Calculated properties

AuNi3O in Pm-3m
functional: r²SCAN
energy above hull: 209 meV/atom
cohesive energy: 4.30 eV/atom
states at Fermi level: 0.57 per eV per atom
unenhanced Sommerfeld coefficient: 6.75 mJ/(mol K²)
density: 11.19 g/cm³
formation energy with spin-orbit coupling: -0.264 eV/atom

Nb5C2 in C2/c
functional: r²SCAN
energy above hull: 89 meV/atom
cohesive energy: 7.19 eV/atom
states at Fermi level: 0.55 per eV per atom
unenhanced Sommerfeld coefficient: 9.10 mJ/(mol K²)
density: 7.83 g/cm³